Within rigid-ion Morse (force field), Sc2O3 in P-3m1 is found to have a cell volume (Z = 1) of 58.74 Å³.
ZrC in P63/mmc was studied in DFT-PBE, where its cell volume V equals 61.65 Å³ and its number of formula units Z equals 2.
Within r2SCAN+rVV10, Ba3Te4I2 in C2/c is found to have a unit cell volume of 1502 Å³, a number of formula units Z of 4 and a volume per atom of 41.72 Å³.
Within SevenNet-0 (machine-learned potential), Zr2P in P-62m is found to have a conventional cell volume of 169.9 Å³, a number of formula units Z of 3 and a volume per atom of 18.88 Å³.
Within r2SCAN+U, YMn2O4 in P2/m is found to have a volume of the unit cell (Z = 2) of 179.1 Å³.
Within DFT-r2SCAN, LiSrF3 in Pm-3m is found to have a unit cell volume of 55.50 Å³ and a number of formula units Z of 1.
ordered AlP0.8As0.2 in Imm2 was studied in SevenNet-l3i5 (machine-learned potential), where its volume of the unit cell (20 atoms) equals 425.4 Å³.
Within DFT-r2SCAN, CuAu-ordered GaAlN2 in P-4m2 is found to have a unit-cell volume of 43.64 Å³ and a number of atoms in the cell of 4.
AuRhIn2 in P4/mmm was studied in DFT-PBEsol, where its cell volume equals 70.75 Å³ and its number of formula units Z equals 1.
Within DFT (LDA), MnP-type NiSi in Pnma is found to have a unit cell volume (Z = 4) of 92.75 Å³ and a volume per atom of 11.59 Å³.
Within DFT-r2SCAN, DyFe6Ga6 in Immm is found to have a volume of the unit cell of 368.2 Å³, a number of formula units Z of 2 and a volume per atom of 14.16 Å³.
Ba5Y in P4/mmm was studied in DFT-r2SCAN, where its volume of the unit cell equals 357.9 Å³ and its number of atoms in the cell equals 6.